Calculations on CeAu₄Si₂ [No. 65] with r2SCAN meta-GGA yield a ħω_p of 5.04 eV, an RMS Fermi velocity of 7.50 ×10⁵ m/s, an electrical resistivity times electron MFP of 15.4 ×10⁻¹⁶ Ω m², a lowest Drude plasma frequency of 4.56 eV, a largest principal plasma frequency of 5.29 eV and a ρ × λ (best axis) of 14.3 ×10⁻¹⁶ Ω m².

Calculations on HfTiGa₂ [No. 123] with PBEsol+SOC yield a DOS near EF (about ±0.2 eV) of 0.677 states/eV per atom and an avg. Fermi velocity vF of 4.691 10⁵ m/s.

Calculations on TaW [No. 74] with PBEsol+SOC yield a superconducting Tc for a Coulomb pseudopotential of 0.10 of 0.13 K and a superconducting Tc for a Coulomb pseudopotential of 0.16 of 0.00 K.

With r2SCAN+U, we obtain for LaNpCl6 [P-6] a net magnetization of 0.50 μB per atom.

With HSEsol, we obtain for Sr₃Fe₂O₄F₂ [No. 139] (remark: doubtful: the run may have ended in a false, metastable or unconverged electronic or spin state) a computed band-gap energy of 0.00 eV.

With PBEsol+SOC, we obtain for NaCl-type InSe (biaxial ε∥ = +1.5%, (001) plane) a minimum optical phonon frequency ω_min at the Γ point (imaginary modes negative) of 78.81 cm⁻¹.

With GFN1-xTB (tight binding), we obtain for InAl₃BAs₅ [No. 160] (remark: without LO-TO splitting) a highest Γ-point phonon frequency of 603 cm⁻¹.

Calculations on MgNb₃Fe₈ [No. 160] with r2SCAN meta-GGA yield a Vzz at the Mg nucleus of 0.08 ×10²¹ V/m², an asymmetry parameter η of the Mg EFG tensor of 0.00, a magnitude of CQ(Mg) of 0.405 MHz and a highest-frequency Mg NQR line of 0.122 MHz.

With HSE06+D3(BJ), we obtain for C4H4N6S2 [C2/c] (at 2 GPa) (remark: doubtful) a directional harmonic mean hole mass ⟨1/mh*⟩⁻¹ of 6.217 m0.

Calculations on BaLaF5 [C2/c] with r2SCAN meta-GGA yield a 46 component of the elastic stiffness tensor in Voigt notation of 11.7 GPa.

Calculations on mobile electrons in Ba₂SrSeO₆ [No. 225] with r2SCAN+SOC yield a Seebeck coefficient α for a doping density of 1e+18/cm³ at 600 K of -531 μV/K, a Seebeck coefficient α for a doping density of 1e+19/cm³ at 600 K of -337 μV/K, a Seebeck coefficient α for a doping density of 1e+20/cm³ at 600 K of -178 μV/K and a Seebeck coefficient α for a doping density of 1e+21/cm³ at 600 K of -91 μV/K.

With r2SCAN with HSE06 band edges, we obtain for a vacancy on the silicon sublattice in breyite (CaSiO₃) (2i site at (0.27, 0.77, 0.98)) (remark: further charges may be stable) an E_ZPL (hole capture, initial charge -2) of 3.66 eV, a Franck–Condon shift for hole capture at charge -2 of 1.65 eV, an average vibrational quantum for hole capture by a center of charge -2 of 64 meV, a lower bound to the Huang-Rhys S factor for hole capture at a centre in charge state -2 of 25.9, a crossing-point barrier for nonradiative multiphonon hole capture by the center in charge state -2 of 0.61 eV and a peak photon energy emitted if hole capture by the -2 charge state is radiative of 2.01 eV.